{"compound": "trigonal VKTeO6", "space_group": "P-31c, #163", "method": "r²SCAN", "volume [Å³ per atom]": 14.9}
{"compound": "monoclinic ordered MoTa0.5Nb1.5AlC3", "space_group": "Pm, #6", "method": "PET-MAD-S 1.6 (machine-learned potential)", "volume [Å³ per atom]": 11.6}
{"compound": "monoclinic Cu3CoMg2O6", "space_group": "Pm, #6", "method": "r²SCAN", "volume [Å³ per atom]": 9.8}
{"compound": "NaBa5Pd2", "space_group": "Immm", "method": "r²SCAN", "volume [Å³ per atom]": 44.8}
{"compound": "cubic Fe2Ta4N", "space_group": "Fd-3m, #227", "method": "r²SCAN", "volume [Å³ per atom]": 14.0}
{"compound": "Na2Cd2TeO6", "space_group": "C2/m", "method": "rev-vdW-DF2", "volume [Å³ per atom]": 13.8}
{"compound": "monoclinic EuYAl6B8O24", "space_group": "C2, #5", "method": "r²SCAN", "volume [Å³ per atom]": 9.1}
{"compound": "orthorhombic TiLu2O5", "space_group": "Cmcm, #63", "method": "GGA-PBEsol", "volume [Å³ per atom]": 13.7}
{"compound": "Ba2CaF8", "space_group": "C2/m", "method": "r²SCAN", "volume [Å³ per atom]": 16.4}
{"compound": "cubic AuPtY2", "space_group": "Fm-3m, #225", "method": "r²SCAN", "volume [Å³ per atom]": 22.0}
{"compound": "rhombohedral Ga3B4As4Sb3", "space_group": "R3m, #160", "method": "GGA-PBEsol", "volume [Å³ per atom]": 18.8}
{"compound": "orthorhombic MgYKSe3", "space_group": "Cmcm, #63", "method": "r²SCAN+rVV10", "volume [Å³ per atom]": 28.1}